Calculated properties

Within r2SCAN with HSE06 band edges, Hf on Sr's site in tetragonal SrHfO3 in I4/mcm (remark: The perfect crystal gains by a distortion that a defect or a carrier set off in another calculation, so it is probably unstable at 0 K, and these numbers are for the undistorted form) is found to have a (+2/+1) charge transition level above the VBM of 4.83 eV, a (+1/0) charge transition level above the VBM of 5.25 eV, a (+1/0) charge transition level below the CBM of 0.47 eV, a (0/−1) charge transition level above the VBM of 5.30 eV and a (0/−1) charge transition level below the CBM of 0.42 eV. Si on N's site in TaON in C2/m (site 4i at 0.05 0 0.86) was studied in r2SCAN with HSE06 band edges (remark: further charges may be stable), where its (+3/+1) charge transition level above the VBM equals 2.88 eV, its (+3/+1) charge transition level below the CBM equals 0.49 eV, its (+1/−1) charge transition level above the VBM equals 2.92 eV and its (+1/−1) charge transition level below the CBM equals 0.46 eV. Within HSE, interstitial H next to interstitial H in Cu2O in Pn-3m (remark: the host may rearrange around H_i–H_i(-2)) is found to have a (0/−2) charge transition level above the VBM of 1.87 eV and a (0/−2) charge transition level below the CBM of 0.16 eV. Within r2SCAN with HSE06 band edges, Fe on Sc's site in thortveitite-type Sc2Ge2O7 in C2/m (remark: further charges may be stable; The perfect crystal gains by a distortion that a defect or a carrier set off in another calculation, so it is probably unstable at 0 K, and these numbers are for the undistorted form) is found to have a (0/−1) charge transition level above the VBM of 3.97 eV, a (0/−1) charge transition level below the CBM of 2.37 eV and a (−1/−3) charge transition level above the VBM of 6.12 eV. Within HSE, a titanium-on-lanthanum antisite in orthorhombic La<sub>2</sub>TiO<sub>5</sub> (4c site (0.1, 0.25, 0.22)) is found to have a (+1/0) charge transition level above the VBM of 3.47 eV, a (+1/0) charge transition level below the CBM of 1.66 eV and a (0/−1) charge transition level above the VBM of 4.90 eV. A sulfur self-interstitial in KSnPS<sub>4</sub> in P2<sub>1</sub>/c, #14 was studied in DD-RSH-CAM, where its (0/−2) charge transition level above the VBM equals 2.31 eV and its (0/−2) charge transition level below the CBM equals 0.80 eV. Within DD-RSH-CAM, Al on Ti's site in Hf3TiO8 in P-1 is found to have a (+1/0) charge transition level above the VBM of 1.66 eV, a (+1/0) charge transition level below the CBM of 4.25 eV, a (0/−1) charge transition level above the VBM of 1.80 eV and a (0/−1) charge transition level below the CBM of 4.11 eV. Within r2SCAN+rVV10 with HSE06 band edges, magnesium substituting for indium in chalcopyrite-ordered In<sub>0.5</sub>Ga<sub>0.5</sub>As is found to have a (0/−1) charge transition level above the VBM of 0.02 eV and a (0/−1) charge transition level below the CBM of 0.84 eV. S on O's site in amorphous SiO2 (mean over sites) was studied in HSE (remark: this method failed its lab check; a learned potential made the glass; HSE06 spreads holes too much in silica; often metastable), where its (0/−1) charge transition level above the VBM equals 7.43 eV and its (0/−1) charge transition level below the CBM equals 0.06 eV. Within r²SCAN, the silicon–vacancy complex (Si<sub>Hf</sub>–Va<sub>Hf</sub>) in zircon-type HfSiO<sub>4</sub> is found to have a (0/−1) charge transition level above the VBM of 0.49 eV and a (−1/−2) charge transition level above the VBM of 0.71 eV. An oxygen self-interstitial in NiAs-type BaO in P6<sub>3</sub>/mmc, #194 was studied in r2SCAN with HSE06 band edges, where its (0/−2) charge transition level above the VBM equals 2.01 eV and its (0/−2) charge transition level below the CBM equals 1.79 eV. Within HSE, nitrogen substituting for selenium in Cs<sub>2</sub>CdSn<sub>3</sub>Se<sub>8</sub> in P2<sub>1</sub>2<sub>1</sub>2<sub>1</sub>, #19 (4a (0.02, 0.11, 0.74)) (remark: further charges may be stable) is found to have a (0/−1) charge transition level above the VBM of 0.96 eV and a (0/−1) charge transition level below the CBM of 1.06 eV. Chromium substituting for aluminum in alpha-Al<sub>2</sub>O<sub>3</sub> was studied in HSE (remark: further charges may be stable), where its (+2/+1) charge transition level above the VBM equals 0.24 eV, its (+2/+1) charge transition level below the CBM equals 7.85 eV, its (+1/0) charge transition level above the VBM equals 1.50 eV, its (+1/0) charge transition level below the CBM equals 6.60 eV, its (0/−1) charge transition level above the VBM equals 5.98 eV and its (0/−1) charge transition level below the CBM equals 2.12 eV. Within r2SCAN+rVV10 with HSE06 band edges, fluorine substituting for tellurium in Sc<sub>2</sub>Te<sub>3</sub> in Fddd, #70 (at (0.38, 0.12, 0.12) on a 16e lattice site) is found to have a (+1/0) charge transition level above the VBM of 0.59 eV and a (+1/0) charge transition level below the CBM of 0.01 eV. Lithium substituting for cadmium in CdTe in P6<sub>4</sub>22, #181 was studied in HSE, where its (0/−1) charge transition level above the VBM equals 0.01 eV and its (0/−1) charge transition level below the CBM equals 0.91 eV. In experiments on CdTe (F-43m), the defect level above the valence band is 57.8 meV (for Li, acceptor) and the defect level above the valence band is 0.05 eV (for Li, acceptor, substitutional on Cd site). Carbon substituting for oxygen in monoclinic Ga<sub>2</sub>O<sub>3</sub> (4i position, fractional coordinates 0.5, 0, 0.76) was studied in DD-RSH-CAM (remark: further charges may be stable), where its (0/−1) charge transition level above the VBM equals 4.76 eV and its (0/−1) charge transition level below the CBM equals 0.97 eV. Nitrogen substituting for selenium in Ba<sub>6</sub>Te<sub>3</sub>SeS<sub>2</sub> in C2/m, #12 was studied in r2SCAN+rVV10 with HSE06 band edges, where its (+1/0) charge transition level above the VBM equals 0.30 eV, its (+1/0) charge transition level below the CBM equals 2.05 eV, its (0/−1) charge transition level above the VBM equals 1.31 eV and its (0/−1) charge transition level below the CBM equals 1.04 eV. Within r2SCAN with HSE06 band edges, cerium substituting for indium in ordered In<sub>0.25</sub>Al<sub>0.75</sub>P in P-43m, #215 is found to have a (+1/0) charge transition level above the VBM of 0.58 eV and a (+1/0) charge transition level below the CBM of 1.83 eV. Within DD-RSH-CAM, beryllium substituting for boron in Pb<sub>2</sub>(BO<sub>3</sub>)Br in P321, #150 (remark: further charges may be stable) is found to have a (0/−1) charge transition level above the VBM of 1.07 eV and a (0/−1) charge transition level below the CBM of 4.19 eV. Within DD-RSH-CAM, a vacant phosphorus site in ordered AlAs<sub>0.5</sub>P<sub>0.5</sub> in P-4m2, #115 (remark: further charges may be stable) is found to have a (+3/+1) charge transition level above the VBM of 0.54 eV, a (+3/+1) charge transition level below the CBM of 1.57 eV, a (+1/−1) charge transition level above the VBM of 1.70 eV and a (+1/−1) charge transition level below the CBM of 0.42 eV. Within r2SCAN+rVV10 with HSE06 band edges, H vacancy in C9H5CrNO4 in P21/c (site 4e at 0.47 0.16 0.99) is found to have a (+1/0) charge transition level above the VBM of 0.68 eV, a (+1/0) charge transition level below the CBM of 2.01 eV, a (0/−1) charge transition level above the VBM of 2.63 eV and a (0/−1) charge transition level below the CBM of 0.06 eV. Within HSE, interstitial In in In2Si2O7 in C2/m is found to have a (+3/+1) charge transition level above the VBM of 3.04 eV and a (+3/+1) charge transition level below the CBM of 1.67 eV. Within r2SCAN with HSE06 band edges, carbon substituting for oxygen in Ti<sub>3</sub>O<sub>3</sub>N<sub>2</sub> in Cmcm, #63 (4c site (0, 0.75, 0.25)) (remark: further charges may be stable) is found to have a (+4/−2) charge transition level above the VBM of 1.69 eV and a (+4/−2) charge transition level below the CBM of 1.04 eV. Within DD-RSH-CAM, a vacant copper site in Cu<sub>2</sub>AlBSe<sub>4</sub> in I-4, #82 (2c site (0, 0.5, 0.25)) is found to have a (0/−1) charge transition level above the VBM of 0.10 eV and a (0/−1) charge transition level below the CBM of 2.99 eV. An oxygen self-interstitial in RbNbO<sub>3</sub> in P4mm, #99 was studied in r2SCAN with HSE06 band edges (remark: further charges may be stable), where its (0/−2) charge transition level above the VBM equals 1.85 eV and its (0/−2) charge transition level below the CBM equals 1.22 eV. Within DD-RSH-CAM, lithium substituting for cadmium in ordered CdSe<sub>0.2</sub>S<sub>0.8</sub> in R3m, #160 (3a (0, 0, 0.4)) (remark: further charges may be stable) is found to have a (+1/−1) charge transition level above the VBM of 0.51 eV and a (+1/−1) charge transition level below the CBM of 1.71 eV. Within r²SCAN, interstitial Br in amorphous Zr2Al2O7 (mean over sites) (remark: the same calculation in HSE06 failed its lab check; a learned potential made the glass) is found to have a (+1/0) charge transition level above the VBM of 1.32 eV, a (0/−1) charge transition level above the VBM of 0.87 eV and a (+1/−1) charge transition level above the VBM of 1.10 eV. A vacant strontium site in SrZnAsF in P4/nmm, #129 was studied in HSE, where its (0/−1) charge transition level above the VBM equals 0.04 eV, its (0/−1) charge transition level below the CBM equals 1.46 eV, its (−1/−2) charge transition level above the VBM equals 0.16 eV and its (−1/−2) charge transition level below the CBM equals 1.34 eV. Within HSE, a vacant strontium site in Sr<sub>2</sub>ZnS<sub>3</sub> in Pnma, #62 (4c site (0.24, 0.25, 0.96)) (remark: further charges may be stable) is found to have a (+2/0) charge transition level above the VBM of 0.70 eV, a (+2/0) charge transition level below the CBM of 2.68 eV, a (0/−2) charge transition level above the VBM of 1.09 eV and a (0/−2) charge transition level below the CBM of 2.29 eV. Within HSE, fluorine substituting for oxygen in witherite (BaCO<sub>3</sub>) (8d site (0.08, 0.04, 0.82)) is found to have a (+1/0) charge transition level above the VBM of 3.62 eV, a (+1/0) charge transition level below the CBM of 2.65 eV, a (0/−1) charge transition level above the VBM of 3.65 eV and a (0/−1) charge transition level below the CBM of 2.62 eV. The carbon–nitrogen complex (C<sub>O</sub>–N<sub>O</sub>) in baddeleyite-type HfO<sub>2</sub> was studied in HSE (remark: a level of C_O–N_O may be missing), where its (+3/+2) charge transition level above the VBM equals 2.87 eV, its (+3/+2) charge transition level below the CBM equals 2.82 eV, its (+2/+1) charge transition level above the VBM equals 3.20 eV, its (+2/+1) charge transition level below the CBM equals 2.49 eV, its (+1/−3) charge transition level above the VBM equals 3.69 eV and its (+1/−3) charge transition level below the CBM equals 2.00 eV. Within r2SCAN+rVV10 with HSE06 band edges, N on Se's site in BaAsSe3 in P21/c (site 4e at 0.13 0.19 0.95) is found to have a (+1/0) charge transition level above the VBM of 0.77 eV, a (+1/0) charge transition level below the CBM of 1.65 eV, a (0/−1) charge transition level above the VBM of 0.87 eV and a (0/−1) charge transition level below the CBM of 1.54 eV.